{"formula": "MnRh6Sn", "sg": "P4/mmm", "xc": "DFT (r2SCAN)", "elastic stiffness C11 [GPa]": 307, "elastic stiffness C12 [GPa]": 176, "elastic stiffness C13 [GPa]": 184, "elastic stiffness C33 [GPa]": 305, "elastic stiffness C44 [GPa]": 129, "elastic stiffness C66 [GPa]": 130}
{"formula": "YScGa4", "sg": "Immm", "xc": "DFT (r2SCAN)", "elastic stiffness C11 [GPa]": 189, "elastic stiffness C12 [GPa]": 34.8, "elastic stiffness C13 [GPa]": 72.5, "elastic stiffness C22 [GPa]": 110, "elastic stiffness C23 [GPa]": 35.9, "elastic stiffness C33 [GPa]": 195}